Computed values

Na$_2$CaSbH (space group #123); SCAN; volume per atom: 21.6 Å³/atom
Ti-Au compound TiAu$_4$ (space group #87); r²SCAN; C$_{16}$: -1.6 GPa